| Formula | Symmetry | System | Method | Result |
|---|---|---|---|---|
| Co6FeHf2 | No. 12 | +1% biaxial strain in the (010) plane | PBEsol+DMFT | Sommerfeld parameter γ 103.95 mJ/(mol K²) |
| PtCoF6 | No. 148 | - | r²SCAN+U | vib. entropy (50 K) 14.4 J/(mol K); vib. entropy (100 K) 50.4 J/(mol K); vib. entropy (200 K) 124.0 J/(mol K); vib. entropy (298 K) 183.2 J/(mol K); vib. entropy (600 K) 308.0 J/(mol K); vib. entropy (1000 K) 406.4 J/(mol K) |